First-principles data

r2SCAN+U predicts that Ni4Cu3YO12 (space group Im-3) has a highest pure quadrupole resonance frequency of oxygen of 2.51 MHz.